Computed values

formula	symmetry	system	functional	remark	result
CaBe4CN2	R-3m	-	r2SCAN	-	bulk modulus 180 GPa
ZrYC2	P4/mmm, tetragonal	-	OFR2	-	volume 14 Å³ per atom
monoclinic Cu2SiS3	-	Fe atom occupying a Si lattice site, on 1 of 6 sublattice sites	r2SCAN+rVV10	-	substitution energy 0.5 eV
Ta2V0.5Mg0.5O6	P42/mnm, tetragonal	chemically disordered alloy	r2SCAN+U	-	mixing energy 0.1 meV/atom; interaction parameter 0.003 eV per shared site; net spin moment 0.00 μB/atom; density 7.95 g/cm³; volume above Vegard's law 0.0 %
C2H2N6O4	P21/c, monoclinic	at 4.5 GPa	rVV10	without LO-TO splitting	highest zone-center phonon frequency 3128 cm⁻¹
Sc3C2	R-3c, rhombohedral	-	HSE06	-	density of states within about 0.2 eV of the Fermi level 0.543 states/eV per atom
C11H23N3OS2	P-1	-	r2SCAN+rVV10	-	mean Bader charge (C) 0.28 e; mean Bader charge (H) 0.09 e; mean Bader charge (O) -1.18 e; mean Bader charge (N) -1.12 e; mean Bader charge (S) -0.26 e
CuSr2(100) surface	I4/mcm, tetragonal	11.4 Å thin film	HISS	-	computed band gap 0.0 eV